DFT results

Within r2SCAN, antiperovskite Ce3InC is found to have a log moment slope with log volume of 1.18.
Within r2SCAN, MoCr4Ir [F-43m, No. 216] is found to have a log moment slope with log volume of 30.6 and a hydrostatic bulk modulus of 245 GPa.
Within r2SCAN, V4Cr3Rh [P4/mmm, No. 123] is found to have a log moment slope with log volume of 4.71 and a hydrostatic bulk modulus of 149 GPa.
HfMnSb2 [P-3m1, No. 164] was studied in r2SCAN, where its log moment slope with log volume equals 0.42 and its hydrostatic bulk modulus equals 67.8 GPa.
Within r2SCAN, FeRh2Ir [I4/mmm, No. 139] is found to have a log moment slope with log volume of 0.69 and a hydrostatic bulk modulus of 266 GPa.
Within r2SCAN+rVV10, Y6IrTe5 [C2/m] is found to have a log moment slope with log volume of 1.52 and a hydrostatic bulk modulus of 54.5 GPa.
PbOsO3 [Fd-3m, No. 227] was studied in r2SCAN, where its log moment slope with log volume equals 1.59 and its hydrostatic bulk modulus equals 166 GPa.
ZrFe4Rh [F-43m, No. 216] was studied in r2SCAN, where its log moment slope with log volume equals 0.71 and its hydrostatic bulk modulus equals 176 GPa.
GdCuSi [P6_3/mmc, No. 194] was studied in r2SCAN, where its log moment slope with log volume equals 0.30 and its hydrostatic bulk modulus equals 86.7 GPa.